Compound  Space group  Functional  Maximum spin moment within an atomic sphere [μB]
Ba3Np2PuO9  P-3m1  r2SCAN+U  3.55